Computed values

Formula & Symmetry & Case & Functional & Remark & Formation energy [eV atom⁻¹] & experiment \\
\hline
HfNbGe2 & R-3m & - & HSE06 & - & -0.42 & - \\
zinc-blende InAs & F-43m & - & r²SCAN+rVV10 & - & -0.36 & formation enthalpy = -58.6 kJ/mol (298 K) \\
NbRh3Ga2 & P4/nmm & - & r2SCAN & - & -0.70 & - \\
KBrCl$_6$ & C2/m & - & LAK & doubtful: it includes the strain energy of another functional's geometry & -0.71 & - \\
Ba$_8$Pt$_5$ & Amm2 & - & r2SCAN & - & -0.73 & - \\
Th2BeC2 & I4/mmm & - & r2SCAN & - & -0.38 & - \\
Ag3TiF7 & R3m & - & r2SCAN & - & -2.31 & - \\
Ca7RuN6 & Pbcn & - & r2SCAN & - & -0.80 & - \\
VInBiF$_6$ & P3 & - & r2SCAN & - & -2.49 & - \\
Ac$_4$Al$_3$VO$_{12}$ & Im-3m & - & r²SCAN+U & - & -3.58 & - \\
Sc$_4$P$_2$SbAsO$_{16}$ & Immm & - & r2SCAN & - & -2.57 & - \\
VOI$_2$ & Immm & - & r²SCAN+U+rVV10 & - & -1.16 & - \\
TaHfS2Se2 & Cm & - & rev-vdW-DF2 & doubtful: it includes the strain energy of another functional's geometry & -1.30 & - \\
Ti$_3$SiC & Pnma & - & r2SCAN & - & -0.88 & - \\
V3Ga2C & P4132 & - & HSE06 & doubtful: it includes the strain energy of another functional's geometry & -0.52 & - \\
Co$_4$HfNbSi$_4$ & Cmmm & - & PBEsol & - & -0.73 & - \\
Mg3Ru2 & P4132 & - & r2SCAN & - & -0.14 & - \\
CsKSnS3 & C2/m & - & r²SCAN+rVV10 & - & -1.13 & - \\
Ni2RhZn & I4/mmm & - & r2SCAN & - & -0.13 & - \\
TaNiTe$_2$ & Pmna & - & r²SCAN+rVV10 & - & -0.42 & - \\
BaSiGe & P2/m & 1 + 1 superlattice & PBEsol & - & -0.47 & - \\
YAl$_3$N$_4$ & Pca2$_1$ & - & r2SCAN & - & -1.66 & - \\
NbVPd8 & Cmmm & - & PET-OMat-S (machine-learned potential) & - & -0.19 & - \\
LiSr$_4$Ta$_2$NbO$_{12}$ & I4/mmm & - & MACE-MPA-0 (machine-learned potential) & - & -3.01 & - \\
chalcopyrite AgAlS$_2$ & - & - & PBE & - & -0.76 & - \\
Zr4SnC2Sb & P-6m2 & - & r2SCAN & - & -0.89 & - \\
Li7SbO6 & R3 & - & r2SCAN & - & -2.00 & - \\
WHfSi$_2$ & P2$_1$/m & - & optPBE-vdW & - & -0.29 & - \\
Ca$_6$Ni$_2$In & Immm & - & r2SCAN & - & -0.17 & - \\
RbCdHfF7 & Cmcm & - & r2SCAN & - & -3.45 & - \\
Cu$_4$ZnSn & P-1 & - & SOGGA11 & doubtful: it includes the strain energy of another functional's geometry & 0.02 & - \\
Ag$_2$HgSiSeTe$_3$ & P1 & - & r2SCAN & - & -0.12 & - \\